Computed values

1. SrMgO₂ (#62): r²SCAN average partial charge on strontium by Bader partitioning 1.55 e, average partial charge on magnesium by Bader partitioning 1.72 e, average partial charge on oxygen by Bader partitioning -1.63 e
2. CsK₂InBr₆ (#146): r2SCAN+rVV10 mean Bader atomic volume of cesium 39.6 Å^3, mean Bader atomic volume of potassium 22.5 Å^3, mean Bader atomic volume of indium 15.3 Å^3, mean Bader atomic volume of bromine 43.5 Å^3
3. LiBaCeCl₆ (#163): r2SCAN+U volume magnetization μ_0M 0.042 T
4. VFe4 (Fmmm), (102) surface: r²SCAN electron work function 3.82 eV
5. BiInS (C2/m), at 300 K: r2SCAN+rVV10 lattice contribution to the thermal conductivity along a within one grain of size 100 nm 0.72 W/mK, b-axis lattice thermal conductivity of a single 100 nm grain 4.3 W/mK, intragranular κ_lat along the c axis (grain size 100 nm) 1.2 W/mK
6. Y2RhSbO7 (Imma): r²SCAN position of the strongest infrared absorption band 414 1/cm, intensity of the strongest IR band 1254 km/mol, sum of IR intensities 8278 km/mol, maximum polar LO phonon wavenumber 770 1/cm
7. K₂IrTe₃O₁₂ (#12): HSE computed minimum direct energy gap 1.70 eV
8. K2NiF4-type Sr₂TiO₄, free holes: r2SCAN + SOC maximum S²σ/τ at 300 K 22 ×10¹⁰ W/(m K² s), maximum S²σ/τ at 600 K 43 ×10¹⁰ W/(m K² s), maximum S²σ/τ at 900 K 52 ×10¹⁰ W/(m K² s)
9. MnTiSb2O8 (Cmmm), (130) surface, ending in half a plane of Sb over 2 O: r2SCAN+U on-site magnetic moment μ of the outermost Mn atoms 3.42 μ_B
10. Cu₃VSe₂S₂ (#35), negative charge carriers (e⁻): r2SCAN + SOC (remark: The undoped crystal's own electrons and holes change the coefficient by 10 μV/K or more up to 10¹⁹ per cm³ at 900 K, and the second set's often at heavier doping and lower temperature too. Those values, of which some even have their sign reversed, hang on the gap, and on giving electrons and holes the same relaxation time. r2SCAN usually makes a gap too narrow. HSE06 gives these bands a gap of 1.77 eV) S (600 K, doping 1e+18 cm⁻³) -768 uV/K, S (600 K, doping 1e+19 cm⁻³) -572 uV/K, S (600 K, doping 1e+20 cm⁻³) -374 uV/K, S (600 K, doping 1e+21 cm⁻³) -186 uV/K
11. rhombohedral double perovskite La₂MnNiO₆, Co dopant on a Ni site, site fraction 1/4: r²SCAN total magnetization of the cell 21 μ_B, largest atomic spin magnetic moment 2.771 μ_B
12. Ca₂Al₂O₅ (#46), Pd dopant on an Al site (4-fold site), site fraction 1/8: r²SCAN lattice parameter along the a axis 14.92 Å, b lattice parameter 5.317 Å, c-axis lattice parameter 5.206 Å, avg. dopant–NN distance (4 neighbors) 2.009 Å, change in cell volume per atom 1.705 %
13. LaC₂ (#139), using the EuC₂ cell parameters: PBEsol+SOC near-Fermi-level density of states (DOS, window half-width ≈ 0.2 eV) 0.303 states/eV per atom
14. Y4Te5Se (C2/m): r2SCAN+rVV10 R at λ = 450 nm 36 %, R at λ = 550 nm 38 %, R at λ = 633 nm 37 %, R at λ = 650 nm 36 %
15. IrRhAgGa (#216): PET-OMAD-S (machine-learned potential) minimum optical phonon frequency ω_min at the Γ point (imaginary modes negative) 133.6 1/cm
16. Tl2Si2O5 (Pbcn): HSEsol cell volume per atom 17.1 Å^3/atom
17. Zr₂InC MAX phase (#194): Meep, on r2SCAN wire grid polarizer contrast ratio at 365 nm 24.9 dB, transmittance of the wire-grid polariser at a wavelength of 365 nm 65 %
18. K₃SH (#221): DFT-LDA (remark: without LO-TO splitting) highest optical phonon frequency at Γ 891 1/cm
19. EuCuSn₂ (#63): r²SCAN Eu-5d N(E_F) per eV per Eu atom 0.38, Eu-4f N(E_F) per eV per Eu atom 0.61, Cu-3d N(E_F) per eV per Cu atom 0.10, Sn-5s N(E_F) per eV per Sn atom 0.045, Sn-5p N(E_F) per eV per Sn atom 0.29
20. MnSe₅ (#10): r2SCAN+rVV10 shortest Mn–Se distance 2.48 Å, NN Se–Se separation 2.63 Å
21. HfTi₂S₂Se₄ (#156): rev-vdW-DF2 cell volume per atom 21.7 Å^3/atom
22. Hg₃Zn₂SeTe₄ (#44): Stillinger-Weber (force field) cell volume per atom 30.3 Å^3/atom
23. K₂TlUCl₈ (#10): r2SCAN+U computed energy gap 0.40 eV
24. Zr₂Nb₂VN₅ (#156): WC (remark: doubtful: it includes the strain energy of another functional's geometry) E_form -1.35 eV/atom